Calculated properties

r2SCAN meta-GGA gives cubic CuPtRhSc [#216] an Im ε_inter at ħω = 3 eV of 13 and an Im ε_inter at ħω = 5 eV of 10.
r2SCAN meta-GGA predicts that monoclinic Ti4ZrN [#15] has an Im ε_inter at ħω = 3 eV of 15 and an Im ε_inter at ħω = 5 eV of 7.7.
r2SCAN meta-GGA predicts that CuAu4Ge [C2/m] has an Im ε_inter at ħω = 0.5 eV of 37, an Im ε_inter at ħω = 0.75 eV of 45, an Im ε_inter at ħω = 1 eV of 37, an Im ε_inter at ħω = 1.25 eV of 42, an Im ε_inter at ħω = 1.5 eV of 30 and an Im ε_inter at ħω = 2 eV of 19.
r2SCAN meta-GGA gives orthorhombic Ru6Sc5Si [#71] an Im ε_inter at ħω = 0.5 eV of 125, an Im ε_inter at ħω = 0.75 eV of 68, an Im ε_inter at ħω = 1 eV of 37, an Im ε_inter at ħω = 1.25 eV of 18, an Im ε_inter at ħω = 1.5 eV of 11 and an Im ε_inter at ħω = 2 eV of 9.6.